Simulation summary

With a calculation of effective masses (r2SCAN on HSE06's structure, without spin-orbit coupling), we obtain for ThSn2O4 (No. 139) an average hole effective mass (r2SCAN) of 0.81 mₑ, a conduction-band density of states effective mass of 0.32 mₑ, a lightest principal electron mass of 0.28 mₑ, a heaviest principal electron mass of 0.35 mₑ, an energy of the next band above the CBM at the same k-point, relative to the CBM of 3.03 eV and a hole density-of-states effective mass of 2.78 mₑ.
With a calculation of effective masses (r2SCAN on HSE06's structure, without spin-orbit coupling), we obtain for YHfTaO6 (P21/c) an average hole effective mass (r2SCAN) of 5.24 mₑ, a conduction-band density of states effective mass of 9.07 mₑ, a lightest principal electron mass of 4.44 mₑ, a heaviest principal electron mass of 11.88 mₑ, an energy of the next band above the CBM at the same k-point, relative to the CBM of 0.18 eV and a hole density-of-states effective mass of 7.70 mₑ.
Calculations on Pb2ScSbO6 (Fm-3m) with a calculation of effective masses (r2SCAN on HSE06's structure, without spin-orbit coupling) yield an average hole effective mass (r2SCAN) of 0.81 mₑ, a conduction-band density of states effective mass of 0.68 mₑ, a lightest principal electron mass of 0.32 mₑ, a heaviest principal electron mass of 0.32 mₑ, an energy of the next band above the CBM at the same k-point, relative to the CBM of 1.42 eV and a hole density-of-states effective mass of 2.02 mₑ.